Simulation summary

Task: estimate the r2SCAN+rVV10 result for TlLaSe2 in Fd-3m (temperature: 300).
Answer: lattice contribution to the c-axis thermal conductivity at room temperature from Boltzmann transport theory at the r2SCAN level 1.16 W m⁻¹ K⁻¹

Q: What does r2SCAN+rVV10 give for Sb<sub>3</sub>Se<sub>2</sub> in C2/m, monoclinic (temperature: 300)?
A: The lattice contribution to the c-axis thermal conductivity at room temperature from Boltzmann transport theory at the r2SCAN level is 0.63 W m⁻¹ K⁻¹.

Q: What does r2SCAN+rVV10 give for BiGeTe<sub>3</sub> in Cmc2<sub>1</sub>, orthorhombic (temperature: 300)?
A: The lattice contribution to the c-axis thermal conductivity at room temperature from Boltzmann transport theory at the r2SCAN level is 0.80 W m⁻¹ K⁻¹.

Task: estimate the r²SCAN result for Ag2MgGeSe4 in I-42m (temperature: 300).
Answer: lattice contribution to the c-axis thermal conductivity at room temperature from Boltzmann transport theory at the r2SCAN level 0.56 W m⁻¹ K⁻¹

Task: estimate the r²SCAN result for PbBi<sub>6</sub>O<sub>12</sub> in P-1, triclinic (temperature: 300).
Answer: lattice contribution to the c-axis thermal conductivity at room temperature from Boltzmann transport theory at the r2SCAN level 1.02 W m⁻¹ K⁻¹

Task: estimate the r²SCAN result for CaPt<sub>3</sub>O<sub>6</sub> in Cmmm, orthorhombic (temperature: 300).
Answer: lattice contribution to the c-axis thermal conductivity at room temperature from Boltzmann transport theory at the r2SCAN level 50.31 W m⁻¹ K⁻¹